Task: estimate the r2SCAN result for Y2Au3Si in Fmmm.
Answer: average Bader volume of Y 15.1 Å3, average Bader volume of Au 25.8 Å3 and average Bader volume of Si 18.7 Å3

Task: estimate the r2SCAN+rVV10 result for Tl3IBr4 in Pmmn.
Answer: average Bader volume of Tl 34.0 Å3, average Bader volume of I 43.3 Å3 and average Bader volume of Br 39.2 Å3

Q: What does r2SCAN+U give for AuU(PO4)2 in C2/m?
A: The average Bader volume of Au is 32.7 Å3, the average Bader volume of U is 15.6 Å3, the average Bader volume of P is 2.9 Å3 and the average Bader volume of O is 17.1 Å3.

Task: estimate the r2SCAN result for Li2YIn in Fm-3m.
Answer: average Bader volume of Li 3.7 Å3, average Bader volume of Y 21.3 Å3 and average Bader volume of In 51.4 Å3

Q: What does r2SCAN give for Y4GeCBi in Cmcm?
A: The average Bader volume of Y is 17.3 Å3, the average Bader volume of Ge is 43.1 Å3, the average Bader volume of C is 18.0 Å3 and the average Bader volume of Bi is 46.5 Å3.

Task: estimate the r2SCAN+rVV10 result for CsLaCdSe3 in Cmcm.
Answer: average Bader volume of Cs 39.0 Å3, average Bader volume of La 21.9 Å3, average Bader volume of Cd 20.8 Å3 and average Bader volume of Se 39.5 Å3

Task: estimate the r2SCAN result for Li4SbS4 in Cmcm.
Answer: average Bader volume of Li 3.7 Å3, average Bader volume of Sb 22.3 Å3 and average Bader volume of S 36.3 Å3

Task: estimate the r2SCAN+rVV10 result for K4AuOCl in Cmcm.
Answer: average Bader volume of K 22.1 Å3, average Bader volume of Au 52.3 Å3, average Bader volume of O 19.4 Å3 and average Bader volume of Cl 43.5 Å3

Q: What does r2SCAN give for Ta14Al in P42/mnm?
A: The average Bader volume of Ta is 18.5 Å3 and the average Bader volume of Al is 13.5 Å3.

Task: estimate the r2SCAN result for Y5SbS4 in Immm.
Answer: average Bader volume of Y 15.8 Å3, average Bader volume of Sb 37.3 Å3 and average Bader volume of S 28.2 Å3

Task: estimate the r2SCAN result for Zr7S12 in P-1.
Answer: average Bader volume of Zr 12.9 Å3 and average Bader volume of S 27.5 Å3

Task: estimate the r2SCAN result for SrAuSi3 in I4mm.
Answer: average Bader volume of Sr 17.7 Å3, average Bader volume of Au 25.6 Å3 and average Bader volume of Si 17.9 Å3

Q: What does r2SCAN+rVV10 give for Tl2SeBr2Cl4 in I4/m?
A: The average Bader volume of Tl is 30.1 Å3, the average Bader volume of Se is 13.9 Å3, the average Bader volume of Br is 31.4 Å3 and the average Bader volume of Cl is 27.6 Å3.

Task: estimate the r2SCAN result for MgZr2Co2 in P4/mbm.
Answer: average Bader volume of Mg 7.2 Å3, average Bader volume of Zr 16.2 Å3 and average Bader volume of Co 23.1 Å3

Q: What does r2SCAN+U give for CsMnP4O12 in P21?
A: The average Bader volume of Cs is 36.6 Å3, the average Bader volume of Mn is 7.8 Å3, the average Bader volume of P is 2.9 Å3 and the average Bader volume of O is 16.7 Å3.

Task: estimate the r2SCAN result for YCoIn5 in P4/mmm.
Answer: average Bader volume of Y 16.7 Å3, average Bader volume of Co 15.8 Å3 and average Bader volume of In 24.3 Å3

Q: What does r2SCAN+rVV10 give for K3Na2InBr6 in C2/m?
A: The average Bader volume of K is 21.6 Å3, the average Bader volume of Na is 10.3 Å3, the average Bader volume of In is 30.6 Å3 and the average Bader volume of Br is 44.6 Å3.

Q: What does r2SCAN give for Eu3TiO6 in Cmc21?
A: The average Bader volume of Eu is 16.2 Å3, the average Bader volume of Ti is 8.6 Å3 and the average Bader volume of O is 15.3 Å3.

Task: estimate the r2SCAN result for Sc2MgAg2Au2In in P-4m2.
Answer: average Bader volume of Sc 11.2 Å3, average Bader volume of Mg 5.9 Å3, average Bader volume of Ag 22.9 Å3, average Bader volume of Au 28.2 Å3 and average Bader volume of In 19.6 Å3

Task: estimate the r2SCAN+rVV10 result for C14H16S4 in P-1.
Answer: average Bader volume of C 9.3 Å3, average Bader volume of H 6.7 Å3 and average Bader volume of S 22.7 Å3

Task: estimate the r2SCAN result for RaSi7N10 in Pc.
Answer: average Bader volume of Ra 28.4 Å3, average Bader volume of Si 3.2 Å3 and average Bader volume of N 16.4 Å3

Task: estimate the r2SCAN result for Ti6InC in R-3.
Answer: average Bader volume of Ti 14.8 Å3, average Bader volume of In 27.2 Å3 and average Bader volume of C 14.6 Å3

Task: estimate the r2SCAN result for CaPt2B in P6222.
Answer: average Bader volume of Ca 12.3 Å3, average Bader volume of Pt 22.5 Å3 and average Bader volume of B 7.8 Å3

Task: estimate the r2SCAN+rVV10 result for C17H16N2 in P-1.
Answer: average Bader volume of C 10.1 Å3, average Bader volume of H 6.8 Å3 and average Bader volume of N 15.8 Å3

Q: What does r2SCAN give for Ti2MnIr2AuGa2 in Pmm2?
A: The average Bader volume of Ti is 9.5 Å3, the average Bader volume of Mn is 12.3 Å3, the average Bader volume of Ir is 20.9 Å3, the average Bader volume of Au is 19.1 Å3 and the average Bader volume of Ga is 13.0 Å3.

Q: What does r2SCAN give for Mg4Pd5Sn in P4/mmm?
A: The average Bader volume of Mg is 5.6 Å3, the average Bader volume of Pd is 24.5 Å3 and the average Bader volume of Sn is 17.7 Å3.

Task: estimate the r2SCAN result for TlC3ON3 in C2/c.
Answer: average Bader volume of Tl 31.0 Å3, average Bader volume of C 9.0 Å3, average Bader volume of O 15.3 Å3 and average Bader volume of N 18.1 Å3

Q: What does r2SCAN give for Hg2TcF6 in P-1?
A: The average Bader volume of Hg is 24.3 Å3, the average Bader volume of Tc is 10.4 Å3 and the average Bader volume of F is 14.4 Å3.

Q: What does r2SCAN+rVV10 give for NaGa5I6 in C2/m?
A: The average Bader volume of Na is 10.2 Å3, the average Bader volume of Ga is 24.3 Å3 and the average Bader volume of I is 46.5 Å3.

Q: What does r2SCAN give for CaNiSi in P21/c?
A: The average Bader volume of Ca is 13.9 Å3, the average Bader volume of Ni is 19.1 Å3 and the average Bader volume of Si is 22.6 Å3.

Q: What does r2SCAN+rVV10 give for K6OS2 in P21/c?
A: The average Bader volume of K is 24.0 Å3, the average Bader volume of O is 19.8 Å3 and the average Bader volume of S is 47.5 Å3.

Q: What does r2SCAN+rVV10 give for Sn3Sb2Se6 in P-3?
A: The average Bader volume of Sn is 23.9 Å3, the average Bader volume of Sb is 25.2 Å3 and the average Bader volume of Se is 33.1 Å3.